DFT results

[PBE] Li₂TaVO₆ [R3̄]: volume of the conventional unit cell (hexagonal axes, Z = 3) = 303.1 Å³, volume per atom = 10.10 Å³
[PBEsol] La₈Hf₁₅FeIr₁₆ [P4̄m2]: volume of the conventional unit cell (40 atoms) = 864.0 Å³
[PBEsol] MgInAl [Imma]: volume of the conventional unit cell (Z = 4) = 265.5 Å³
[r2SCAN] KCu₂S₃ [Cmcm]: volume of the conventional unit cell = 500.9 Å³, number of formula units Z = 4, volume per atom = 20.87 Å³
[LDA] brucite (MgH₂O₂): volume of the conventional unit cell (Z = 1) = 36.95 Å³
[LDA] HfTaB₂ [P4/mmm]: volume of the conventional unit cell = 49.65 Å³, number of formula units Z = 1, volume per atom = 12.41 Å³
[r2SCAN] CuCrSe₄ [P2₁/c]: volume of the conventional unit cell = 231.7 Å³, number of formula units Z = 2
[PET-MAD-S 1.6+D3(BJ) (machine-learned potential)] Ga2NP [Pmc21]: volume of the conventional unit cell (Z = 2) = 121.6 Å³